1. AlGaP2 (R3m): PET-OMAD-S (machine-learned potential) cell volume V (hexagonal axes) 243.5 Å³, number of formula units Z 3, volume per atom 20.29 Å³
2. AgGa7Si8O28 (P1): r²SCAN unit cell volume (44 atoms) 487.5 Å³
3. Ti2Au3 (C2/m): r²SCAN volume of the unit cell (Z = 2) 169.1 Å³, volume per atom 16.91 Å³
4. CaCu4Sb2 (R-3m): r²SCAN unit cell volume (hexagonal axes, 21 atoms) 385.0 Å³
5. AgAl (Fd-3m): PET-OMat-S (machine-learned potential) volume of the conventional unit cell (Z = 16) 538.3 Å³, volume per atom 16.82 Å³
6. Ti2Co2Cu2InAl (P-4m2): GGA-PBEsol volume of the unit cell 106.3 Å³, number of formula units Z 1
7. PbCuGe2O6 (Pbca): r2SCAN+U conventional cell volume (80 atoms) 1013 Å³
8. Na2AgF6 (P21/c): r2SCAN+rVV10 unit-cell volume 245.3 Å³, number of atoms in the cell 18
9. AcMnTeO6 (P-31c): r²SCAN unit cell volume 254.8 Å³, number of atoms in the cell 18
10. Ca2LaNbO6 (I4/m): GGA-PBEsol cell volume V 284.9 Å³, number of atoms in the cell 20
11. MnFeGe (P-3m1): r²SCAN cell volume (Z = 2) 78.72 Å³
12. calcium hydride fluoride (F-43m): r2SCAN+rVV10 volume of the unit cell (12 atoms) 157.9 Å³, volume per atom 13.16 Å³
13. BaAu2Ga2 (P4/nmm): MACE-MPA-0 (machine-learned potential) cell volume V (Z = 2) 236.8 Å³, volume per atom 23.68 Å³
14. tungsten difluoride dioxide (Cmcm): rev-vdW-DF2 volume of the unit cell (20 atoms) 259.1 Å³
15. Ba5Mn3Os2O15 (R-3m): r2SCAN+U volume of the unit cell (hexagonal axes) 1030 Å³, number of formula units Z 3
16. Ga2NP (R3m): GGA-PBE unit-cell volume (hexagonal axes, Z = 3) 196.8 Å³
17. MgGdGa (P-62m): GGA-PBEsol cell volume V 201.1 Å³, number of atoms in the cell 9
18. Y3Ga5S12 (Ia-3d): r²SCAN volume of the conventional unit cell (Z = 8) 3357 Å³
19. YHfAu4 (P4/mmm): GGA-PBEsol cell volume (6 atoms) 114.0 Å³
20. Sr2CaAl (P4mm): SevenNet-0 (machine-learned potential) (remark: doubtful: it relaxed to a cell whose proportions differ from the given one's by over 8%) unit cell volume (Z = 1) 159.9 Å³, volume per atom 39.97 Å³
21. SrCa2Cu9 (C2/m): GGA-PBEsol (remark: doubtful: it relaxed to a cell whose proportions differ from the given one's by over 8%) unit cell volume (Z = 2) 382.3 Å³, volume per atom 15.93 Å³
22. BiSbS2 (P3m1): PBE+D3(BJ) unit cell volume 308.1 Å³, number of formula units Z 3
23. magnesium orthosilicate (Cmc21): r²SCAN unit cell volume 242.8 Å³, number of atoms in the cell 28
24. AgIr3O8 (P2): r²SCAN cell volume V 132.4 Å³, number of formula units Z 1